DFT results

Formula  Symmetry  System  Method  Remark  Result
(11-20)-oriented trigonal PtNi3Al6 surface  P3m1  film 8.1 angstroms in thickness  SG4  -  workfunction 4.66 eV
triclinic Hf2ON2  P1  -  r2SCAN  -  bulk-to-shear modulus ratio 2.07; P-wave velocity V_P 5.94 km s⁻¹; transverse sound velocity 3.22 km s⁻¹; average acoustic velocity 3.59 km s⁻¹; θ_Debye 458 K; κ_min 1.3 W/(m·K)
tetragonal CoHf2N2  I4/mmm  -  r2SCAN  -  bulk elastic modulus 257 GPa
orthorhombic dipotassium tritelluride  Cmc21  -  r2SCAN+rVV10  -  density ρ 4.15 g cm⁻³; energy above the convex hull of competing phases 12 meV per atom; cohesive energy 2.72 eV/atom
rhombohedral Zr3TaC2N2  R-3m  biaxial ε_∥ = -1%, (0001) plane  PBEsol  -  electronic density of states near the Fermi level (within about 0.2 eV) 0.289 states/eV per atom; E_strain 4.130 meV per atom; average in-plane stress (tensile positive) -5.464 GPa
monoclinic Ba2SiP2  P21/c  -  HSE06 + spin-orbit coupling  -  intrinsic Seebeck coefficient along the direction of highest electrical conductivity at 600 K -359 μV K⁻¹; intrinsic Seebeck coefficient along the direction of highest electrical conductivity at 900 K -271 μV K⁻¹; Seebeck coefficient S of the undoped material at 600 K along the axis of second-highest conductivity 111 μV K⁻¹; Seebeck coefficient S of the undoped material at 900 K along the axis of second-highest conductivity -414 μV K⁻¹; undoped Seebeck coefficient along the third-best conducting direction at 600 K -462 μV K⁻¹; undoped Seebeck coefficient along the third-best conducting direction at 900 K 36 μV K⁻¹
hexagonal YAuSn  P63mc  -  r2SCAN  -  one-dimensional r.m.s. amplitude of vibration of yttrium atoms at 298 K 0.084 Å; one-dimensional r.m.s. amplitude of vibration of gold atoms at 298 K 0.097 Å; one-dimensional r.m.s. amplitude of vibration of tin atoms at 298 K 0.081 Å
tetragonal Mg2In9Sn  P4/mmm  Al-on-Mg substitution, substituted fraction x = 1/4  r2SCAN  -  substitution energy E_sub 0.84 eV
trigonal BiGeTe3  P-31m  at a temperature of 600 K  r2SCAN+rVV10  -  frequency at 50% cumulative lattice thermal conductivity for 100 nm grains 29 cm^-1; frequency at 90% cumulative lattice thermal conductivity for 100 nm grains 59 cm^-1
trigonal SrMgVF6  P-31c  -  HSE06  -  theoretical band-gap energy 3.57 eV
tetragonal Ta3Au2  I4/mmm  -  SevenNet-l3i5 (machine-learned potential)  without LO-TO splitting  top zone-centre optical mode 153 cm^-1
cubic LaInF6  Fm-3m  -  r2SCAN  -  C11 191 GPa; C12 17.9 GPa; C44 8.0 GPa
orthorhombic AlB2N2P  Imm2  -  r2SCAN  -  atomic volume 9.0 Å³ per atom
tetragonal Ir2PtNi  I-4m2  (001) biaxial strain, ε_∥ = +1.5%, ε_⊥ = 0  r2SCAN  without LO-TO splitting  top zone-centre optical mode 207 cm^-1
trigonal BaNbSbO6  P-31c  Eu-on-Ba substitution  r2SCAN with HSE06 band edges  -  number of singly occupied orbitals in the +1 charge state 6; number of singly occupied orbitals in the 0 charge state 7
tetragonal HfTi3Zn2  P4mm  cell parameters taken from HfTi3Cu2  HSE06  -  theoretical band-gap energy 0.00 eV